Computed values

crystal & symmetry & system & functional & result \\
\hline
(1 1 0)-oriented B32 NaIn surface & - & top layer NaIn, then NaIn & r²SCAN & Na surface-atom displacement along the outward normal, referenced to the slab center 0.58 angstrom; In surface-atom displacement along the outward normal, referenced to the slab center -0.05 angstrom \\
SmPdSn & Pnma & (100) surface, ending in Sm over PdSn & r²SCAN & Sm surface-atom displacement along the outward normal, referenced to the slab center -0.35 angstrom \\
(1 0 0)-oriented trirutile V2WO6 surface & - & top layer 3 O, then V2W & r2SCAN+U & O surface-atom displacement along the outward normal, referenced to the slab center 0.08 angstrom \\
(1 0 0)-oriented MgAu5Ga surface & P4/mmm, tetragonal & top layer half a plane of MgAu2, then Au3Ga & r²SCAN & Mg surface-atom displacement along the outward normal, referenced to the slab center -0.18 angstrom; Au surface-atom displacement along the outward normal, referenced to the slab center -0.20 angstrom \\
(1 1 1)-oriented thortveitite-type In2Ge2O7 surface & C2/m, monoclinic & top layer O, then InO & r²SCAN & O surface-atom displacement along the outward normal, referenced to the slab center -0.16 angstrom \\
(0 0 1)-oriented Tl3BiCl6 surface & P42/m, tetragonal & top layer 2 Cl, then Tl3BiCl2 & r2SCAN+rVV10 & Cl surface-atom displacement along the outward normal, referenced to the slab center -0.15 angstrom \\
(1 0 1)-oriented Nb4CrSi3 surface & I4/mcm, tetragonal & top layer Nb, then Si & r²SCAN & Nb surface-atom displacement along the outward normal, referenced to the slab center -0.32 angstrom \\
(0 0 1)-oriented m-Nb12O29 surface & - & top layer 2 O, then O, 2 O and 3 Nb & r²SCAN & O surface-atom displacement along the outward normal, referenced to the slab center -0.10 angstrom \\
(11-20)-oriented KGaBr4 surface & R3c, rhombohedral & top layer 2 Br, then Br & r2SCAN+rVV10 & Br surface-atom displacement along the outward normal, referenced to the slab center 0.14 angstrom \\
Ti2Cu3 & I4/mmm & (101) surface, ending in half a plane of Cu over Cu and Ti & r²SCAN & Cu surface-atom displacement along the outward normal, referenced to the slab center -0.03 angstrom \\
CaBiO2F & P21/m & (10-1) surface, ending in O over CaBi & r²SCAN & O surface-atom displacement along the outward normal, referenced to the slab center -0.15 angstrom \\
(1 1 -1)-oriented pyroxene SrCoGe2O6 surface & - & top layer SrO, then O & r2SCAN+U & O surface-atom displacement along the outward normal, referenced to the slab center -0.09 angstrom; Sr surface-atom displacement along the outward normal, referenced to the slab center -0.10 angstrom \\
purple plague (AuAl2) & - & (1 0 0) slab, top layer half a plane of Au, then 2 Al & r²SCAN & Au surface-atom displacement along the outward normal, referenced to the slab center -0.39 angstrom \\
(1 0 1)-oriented tau-MnAl surface & - & top layer MnAl, then MnAl & r²SCAN & Mn surface-atom displacement along the outward normal, referenced to the slab center 0.02 angstrom; Al surface-atom displacement along the outward normal, referenced to the slab center 0.12 angstrom \\
(0 1 1)-oriented Ir3Si4 surface & Pnma, orthorhombic & top layer Si, then Si & r²SCAN & Si surface-atom displacement along the outward normal, referenced to the slab center -0.25 angstrom \\
Ag3Sn & I4/mmm & (001) surface, ending in half a plane of AgSn over 2 Ag & r²SCAN & Sn surface-atom displacement along the outward normal, referenced to the slab center -0.34 angstrom; Ag surface-atom displacement along the outward normal, referenced to the slab center -0.35 angstrom \\
strontianite (SrCO3) & Pnma & (100) surface, ending in CO3 over 2 Sr & r²SCAN & C surface-atom displacement along the outward normal, referenced to the slab center -0.12 angstrom \\
(1 0 3)-oriented YPt5Al2 surface & I4/mmm, tetragonal & top layer half a plane of Y, then Pt & r²SCAN & Y surface-atom displacement along the outward normal, referenced to the slab center -0.15 angstrom \\
(1 1 -1)-oriented β-Mg2P2O7 surface & C2/m, monoclinic & top layer half a plane of O, then half a plane of O and P & r²SCAN & O surface-atom displacement along the outward normal, referenced to the slab center -0.55 angstrom \\
(0 1 2)-oriented C20H28N8Na2NiO6 surface & P-1, triclinic & top layer H (out of 3 H), then NH (out of CNH), C (out of C2NH2), CH, CNH2 (out of C2NH2), OH, C (out of CNH), C2O, 2 H (out of 3 H) and Na & r2SCAN+rVV10 & H surface-atom displacement along the outward normal, referenced to the slab center 0.08 angstrom \\
(10-11)-oriented Ba3TeS2 surface & P-3m1, trigonal & top layer half a plane of Te, then Ba & r2SCAN+rVV10 & Te surface-atom displacement along the outward normal, referenced to the slab center 0.30 angstrom \\
(0 1 0)-oriented AgAuS4 surface & P2/c, monoclinic & top layer Ag, then 2 S & r²SCAN & Ag surface-atom displacement along the outward normal, referenced to the slab center -0.71 angstrom \\
(0 0 1)-oriented K2SrIn7 surface & Cmcm, orthorhombic & top layer K, then In & r²SCAN & K surface-atom displacement along the outward normal, referenced to the slab center 0.22 angstrom \\
(0 1 0)-oriented ThP7 surface & P212121, orthorhombic & top layer P, then half a plane of P and 3 P & r²SCAN & P surface-atom displacement along the outward normal, referenced to the slab center -0.17 angstrom \\
(1 1 0)-oriented Fe3NiN surface & Pm-3m, cubic & top layer half a plane of Fe, then FeNiN & r²SCAN & Fe surface-atom displacement along the outward normal, referenced to the slab center -0.52 angstrom \\
(0 1 0)-oriented Ba2V2O7 surface & P-1, triclinic & top layer O, then O, O, O and BaO & r²SCAN & O surface-atom displacement along the outward normal, referenced to the slab center 0.05 angstrom \\
FeB-type HfSi & Pnma & (100) surface, ending in Hf over Si & r²SCAN & Hf surface-atom displacement along the outward normal, referenced to the slab center -0.31 angstrom \\
(1 1 0)-oriented Mg4P6N12Se surface & I-43m, cubic & top layer half a plane of P, then 2 N & r²SCAN & P surface-atom displacement along the outward normal, referenced to the slab center 0.04 angstrom \\
(10-11)-oriented TlSbTe2 surface & R-3m, rhombohedral & top layer half a plane of Sb, then Te & r2SCAN+rVV10 & Sb surface-atom displacement along the outward normal, referenced to the slab center -0.45 angstrom \\
PrRh2P2 & P4/nmm & (101) surface, ending in half a plane of Pr over RhP & r²SCAN & Pr surface-atom displacement along the outward normal, referenced to the slab center -0.21 angstrom \\
BiSb3S6 & P21/m & (10-1) surface, ending in S over Sb and S & r2SCAN+rVV10 & S surface-atom displacement along the outward normal, referenced to the slab center -0.05 angstrom \\
(1 0 -2)-oriented β-V2O5 surface & P21/m, monoclinic & top layer half a plane of O, then O (out of VO), O, V, V (out of VO), half a plane of O and O & r2SCAN+rVV10 & O surface-atom displacement along the outward normal, referenced to the slab center 0.08 angstrom \\